Calculated properties

At the r2SCAN+U+rVV10 level, NaNpVCl6 (P-31c) shows a magnetic moment of 0.0 Bohr magnetons per atom.
At the r2SCAN+rVV10 level, SrHfTe3 (C2/m) shows a bulk-to-shear modulus ratio of 1.58, a longitudinal sound velocity of 2.91 km/s, a S-wave velocity VS of 1.71 km/s, an average elastic wave velocity vm of 1.89 km/s, a θD of 170 K and a minimum lattice contribution to the thermal conductivity of 0.32 W m⁻¹ K⁻¹.
At the HSE level, SrPdMg (P-6m2) shows a mean density of states in a window of roughly ±0.2 eV centred on EF of 0.373 states/eV per atom and a Fermi velocity averaged over the Fermi surface of 7.829 10⁵ m/s.
According to HSE06 with spin-orbit coupling where it matters, averaged at 300 K, over all directions, BaCdS2 (Pnma) has an avg. mh* at the HSE06 level of 0.92 m0.
At the r²SCAN level, Ba5AgIn2 (I4/mcm) shows a number of electrons in occupied 5p states per In atom of 3.2 and a normalized first moment of the occupied In 5p projected density of states about EF of -0.92 eV.
At the r²SCAN level, CaSbO(AsO4) (P2_12_12_1) shows a mean atoms-in-molecules (AIM) basin volume for Ca of 12.9 Å³, a mean atoms-in-molecules (AIM) basin volume for Sb of 19.2 Å³, a mean atoms-in-molecules (AIM) basin volume for As of 7.6 Å³ and a mean atoms-in-molecules (AIM) basin volume for O of 15.9 Å³.
According to r2SCAN with HSE06 band edges, a C_O center in Ba3P6O6N8 (P-3) (remark: further charges may be stable) has a (+/0) CTL above the VBM of 1.41 eV, a donor ionization energy (+/0) of 4.62 eV, an acceptor ionization energy (0/-) of 2.75 eV, a (0/-) CTL below the CBM of 3.28 eV, a (-/2-) CTL above the VBM of 3.61 eV and a (-/2-) CTL below the CBM of 2.42 eV.
At the r²SCAN level, TbCoC (P42/mmc) (remark: 4f moments left out) shows a d ln μ/d ln V of the magnetic moment μ of 1.27 and a bulk modulus (K) of 135 GPa.
At the SCAN+rVV10 level, Cs3O4F (I4/mmm) (at 8 GPa) shows a calculated E_gap of 0.0 eV.
At the r2SCAN+rVV10 level, C24H18Cl2N4O2 (P-1) shows a number of electrons in occupied 2p states per C atom of 2.6, an occupied C 2p band centre relative to the VBM of -5.09 eV, a number of electrons in occupied 1s states per H atom of 0.6, an occupied H 1s band centre relative to the VBM of -6.02 eV, a number of electrons in occupied 2p states per O atom of 5.0 and an occupied O 2p band centre relative to the VBM of -3.94 eV.
According to r2SCAN shifted to the HSE06 gap, K3TbSi2O7 (P6_3/mcm) has a long-wavelength refractive index of 1.61, an ε_inf of 2.59, a refractive index n (λ = 589 nm) of 1.62, a long-wavelength refractive-index anisotropy of 0.001, a birefringence (λ = 589 nm) of 0.002 and an Abbe coefficient of 61.
According to GGA-PBEsol, the (010) surface of CuGeNO (Pmc21) (13.5 Å film) has a surface electron affinity χ of 5.1 eV.